{"formula": "cubic Dy2O3 (dysprosium sesquioxide)", "sg": "Ia-3", "case": "As(O) defect", "xc": "r2SCAN with HSE06 band edges", "remark": "further charges may be stable", "0–0 transition energy for hole capture starting from charge state -1 [eV]": 3.36, "relaxation energy for hole capture in charge state -1 [eV]": 0.98, "mean energy of the phonons coupled to hole capture by a centre of charge -1 [meV]": 49, "lower bound on the electron–phonon coupling strength (Huang–Rhys S) for hole capture at defect charge -1": 20.1, "classical hole capture barrier (q = -1) [eV]": 1.46, "peak emission energy Eem for hole capture at charge -1 (if radiative) [eV]": 2.39}
{"formula": "triclinic TeSe2", "sg": "P-1", "xc": "r2SCAN+rVV10", "magnetic moment per atom [μB/atom]": 0.0}
{"formula": "trigonal RhLiS2", "sg": "P-3m1", "xc": "PET-MAD-S 1.6+D3(BJ) (machine-learned potential)", "frequency of the lowest Γ-point optical mode (negative values denote imaginary frequencies) [1/cm]": 209.8}
{"formula": "V5Ir2Pt4", "sg": "Pbam", "xc": "r2SCAN", "V 3d electron count per atom (filled states)": 3.9, "V 3d-band center vs. EF (occupied states) [eV]": -2.09, "Ir 5d electron count per atom (filled states)": 7.9, "Ir 5d-band center vs. EF (occupied states) [eV]": -3.69, "Pt 5d electron count per atom (filled states)": 8.9, "Pt 5d-band center vs. EF (occupied states) [eV]": -4.02}
{"formula": "Li2MgCdHfO5", "sg": "P1", "xc": "HSE06", "calculated Eg^dir [eV]": 4.29, "calculated band gap in the presence of spin-orbit coupling [eV]": 4.26}
{"formula": "monoclinic W2BaTeO9", "sg": "P2_1", "xc": "r2SCAN", "average second-order on-site IFC of Ba atoms [N/m]": 70, "average second-order on-site IFC of W atoms [N/m]": 796, "average second-order on-site IFC of Te atoms [N/m]": 410, "average second-order on-site IFC of O atoms [N/m]": 257}
{"formula": "Fm-3m Al(110) on Pnma PbBi2S4(001), fit 3", "xc": "r2SCAN+rVV10", "remark": "this method failed a lab check: work of separation", "separation work [J m⁻²]": 1.14}
{"formula": "monoclinic Ga6AuCu5Mn6", "sg": "C2/m", "case": "close pair", "xc": "PBEsol", "DOS within ~0.4 eV of EF [states/eV per atom]": 0.579, "spin polarization around the Fermi energy [%]": -31.70, "net spin magnetization integrated over the cell [μB]": 35.3, "largest on-site spin moment [μB]": 3.096, "E(pair) − E(isolated defects) [eV]": -0.077}